Calculated properties

Cu3AsSe4 (Pmn21)
functional: r²SCAN
Fermi-level DOS projected onto Cu 3d orbitals (per eV per Cu atom): 0.12
Fermi-level DOS projected onto As 4s orbitals (per eV per As atom): 0.12
Fermi-level DOS projected onto As 4p orbitals (per eV per As atom): 0.018
Fermi-level DOS projected onto Se 4p orbitals (per eV per Se atom): 0.20

rock-salt rubidium hydride (Fm-3m), p-type transport
functional: HSE06 + spin-orbit coupling
S at carrier concentration 1e+18 cm⁻³ and T = 900 K: 789 μV K⁻¹
S at carrier concentration 1e+19 cm⁻³ and T = 900 K: 591 μV K⁻¹
S at carrier concentration 1e+20 cm⁻³ and T = 900 K: 394 μV K⁻¹
S at carrier concentration 1e+21 cm⁻³ and T = 900 K: 206 μV K⁻¹

SrGa4Al2 (Immm)
functional: r²SCAN
interband contribution to ε2 at 3 eV: 21
interband contribution to ε2 at 5 eV: 6.0

Sc3Zr3MnSb2 (P-62m), point defect Re_{Mn}, 25% Re substitution
functional: r²SCAN
density of electronic states g(E) within roughly 0.4 eV on either side of the Fermi level: 0.840 states/eV per atom
spin polarisation in the vicinity of the Fermi level: 25.31 %
net spin magnetization integrated over the cell: 8.317 μ_B
largest local spin magnetic moment μ_spin: 3.176 μ_B

CaScB4 (P6/mmm)
functional: r²SCAN
reflection dip wavelength λ_dip: 720 nm
reflectivity at the dip: 29 %

La2CoCuC (P4/mmm)
functional: r²SCAN
mean Bader charge on lanthanum atoms: 1.42 e
mean Bader charge on cobalt atoms: -0.24 e
mean Bader charge on copper atoms: -1.08 e
mean Bader charge on carbon atoms: -1.53 e

YTeF (P4/nmm), at 300 K
functional: r2SCAN+rVV10
lattice thermal conductivity along the a axis within a single 100 nm grain: 2.1 W m-1 K-1
b-axis lattice thermal conductivity of a single 100 nm grain: 2.1 W m-1 K-1
c-axis κph within one 100 nm crystallite: 0.88 W m-1 K-1

cubic CdSe(110)/tetragonal CsAuCl3(100), fit 2
functional: r2SCAN+rVV10
work of interfacial separation: 0.230 J m-2
smallest cross-interface atomic separation: 2.68 Å
interface dipole potential: 0.183 eV

SrLiAs (P63/mmc)
functional: WC
compression modulus: 44 GPa

Co2TiO6 (P21/c), (10-1) surface
functional: r²SCAN
work function: 7.17 eV

orthorhombic disilicon dinitride oxide, interstitial Co diffusion, q = 0, unpaired electrons: 1
functional: RPA+ on HSE06's orbitals
remark: this method missed its lab check
migration energy barrier in the [0 0 1] direction: 0.55 eV

Sc3MgIr4 (R-3m)
functional: r²SCAN
average volume per atom: 16.1 Å3/atom

K4NaCu3F12 (Im-3m)
functional: r²SCAN
mean K Bader volume: 17.9 Å³
mean Na Bader volume: 7.2 Å³
mean Cu Bader volume: 7.9 Å³
mean F Bader volume: 13.6 Å³

CsPrCdTe3 (Cmcm)
functional: r2SCAN+rVV10
splitting of the top two valence bands: 0.05 eV

Ba2AuBi2 (C2/m)
functional: r2SCAN+rVV10
real part of the dielectric function at 633 nm: 8.3
imaginary part of the dielectric function at 633 nm: 16

HfPt2Zn (I4/mmm)
functional: r²SCAN
unscreened intraband plasma energy: 2.01 eV
unscreened plasma energy (minimum over polarisation directions): 1.93 eV
lowest volume plasmon energy Ep: 14.75 eV
opaque-surface solar absorptance α_sol: 44 %
T_lum (film thickness 10 nm): 17 %
width of the hyperbolic region: 0.00 eV

Al2Si2SbP (Pc), 2 + 2 superlattice
functional: HSE
hole effective mass mh* harmonically averaged over directions: 0.314 m_0

Cu2HgF4 (C2/c)
functional: r²SCAN
magnetic moment per atom: 0.24 μB/atom

Ba2Pt3 (R-3m)
functional: MACE-MPA-0 (machine-learned potential)
E_f: -0.63 eV/atom

PInO3 (Cmc21)
functional: BLYP
remark: doubtful
hole effective mass mh* harmonically averaged over directions: 2.335 m_0

Mg4In5Al (P4/m)
functional: r²SCAN
interband contribution to ε2 at 0.5 eV: 129
interband contribution to ε2 at 0.75 eV: 70
interband contribution to ε2 at 1 eV: 54
interband contribution to ε2 at 1.25 eV: 47
interband contribution to ε2 at 1.5 eV: 36
interband contribution to ε2 at 2 eV: 21

La8CoAg2 (C2/m)
functional: r²SCAN
Fermi-level DOS projected onto La 5d orbitals (per eV per La atom): 0.99
Fermi-level DOS projected onto La 4f orbitals (per eV per La atom): 0.10
Fermi-level DOS projected onto Co 3d orbitals (per eV per Co atom): 0.32
Fermi-level DOS projected onto Ag 4d orbitals (per eV per Ag atom): 0.037

Ba2Ta2O7 (Cmcm), at T = 600 K
functional: r²SCAN
phonon frequency below which 50% of the heat is carried for a grain size of 100 nm: 113 cm^-1
phonon frequency below which 90% of the heat is carried for a grain size of 100 nm: 383 cm^-1

lanthanum vanadium trioxide (P21/c)
functional: PBEsol+U
static dielectric constant κ: 24.9

Sr2MnZn2As2O2 (I4/mmm)
functional: r²SCAN
compression modulus: 73 GPa

Y2Ir4Ga3Sn (P-4m2)
functional: r²SCAN
Fermi-level DOS projected onto Y 4d orbitals (per eV per Y atom): 0.50
Fermi-level DOS projected onto Ir 5d orbitals (per eV per Ir atom): 0.36
Fermi-level DOS projected onto Ga 4s orbitals (per eV per Ga atom): 0.048
Fermi-level DOS projected onto Ga 4p orbitals (per eV per Ga atom): 0.28
Fermi-level DOS projected onto Sn 5s orbitals (per eV per Sn atom): 0.038
Fermi-level DOS projected onto Sn 5p orbitals (per eV per Sn atom): 0.42

LiCuIn2Te2Se2 (Fmm2)
functional: HSE
E_f: -0.68 eV/atom

K3Na3CrBr8 (C2/m)
functional: r2SCAN+U+rVV10
effective hole mass along a direction 5° from the a axis: 4.0 m_0
effective hole mass parallel to b: 12 m_0
mh* (5° from c*): 21 m_0

C18H8N4O2 (C2/m), at 1 GPa
functional: DSH
calculated Eg: 3.49 eV

Ta5Zr (Cmmm)
functional: HSE
E_f: 0.09 eV/atom

HfTiCu4In2 (P4/mmm)
functional: GGA-PBEsol
frequency of the lowest Γ-point optical mode (negative values denote imaginary frequencies): 54.69 cm^-1
300 K lattice-scattering resistivity in the basal plane: 17.48 μΩ-cm
ρph(300 K) along c: 16.54 μΩ-cm
λ: 0.281
mean free path of electrons at 300 K: 7.600 nm

calcium hydroxide chloride (P63mc)
functional: HSE
ε∞: 2.69
index of refraction: 1.64
n_max − n_min: 0.011
normal-incidence reflectivity from ε∞: 0.059
optical polarizability: 5.46 Å³ per formula unit